DFT results

GGA-PBEsol gives ordered Ba0.5Sr0.5Zr0.5Ti0.5O3 in P42/mmc, tetragonal a unit-cell volume of 263.7 Å³, a number of atoms in the cell of 20 and a volume per atom of 13.19 Å³. r²SCAN gives BaTh2P2 in I4/mmm a unit cell volume (10 atoms) of 321.3 Å³. HSE predicts that BrFRb in I4/mmm, tetragonal has a volume of the unit cell (12 atoms) of 331.2 Å³ and a volume per atom of 27.60 Å³. GGA-PBEsol predicts that Al4CoCu7Mn4 in P-43m, cubic has a cell volume (16 atoms) of 196.8 Å³. r²SCAN gives CHgOSn in R3m, rhombohedral a cell volume V (hexagonal axes, Z = 3) of 199.9 Å³. AM05 gives gray tin (Sn) a volume of the conventional unit cell of 282.7 Å³, a number of atoms in the cell of 8 and a volume per atom of 35.34 Å³. r2SCAN+rVV10 gives Bi3LaS6 in Pmn21, orthorhombic a volume of the unit cell (60 atoms) of 1499 Å³ and a volume per atom of 24.99 Å³. GGA-PBEsol predicts that LaRhSn3 in I4mm has a conventional cell volume of 244.5 Å³ and a number of formula units Z of 2.